{"formula": "Mn2Sr2OS2F2", "sg": "I4/mmm", "xc": "vdW-DF2", "volume of the unit cell (18 atoms) [Å³]": 323.2}
{"formula": "AgTlTe2", "sg": "I-4m2", "xc": "r²SCAN+D4", "volume of the unit cell [Å³]": 234.8, "number of atoms in the cell": 8}
{"formula": "CdSrLi8B4O12", "sg": "P2/m", "xc": "MACE-MPA-0 (machine-learned potential)", "cell volume (26 atoms) [Å³]": 278.3}
{"formula": "zinc blende GaP", "xc": "DFT (PBE)", "unit cell volume [Å³]": 166.9, "number of atoms in the cell": 8}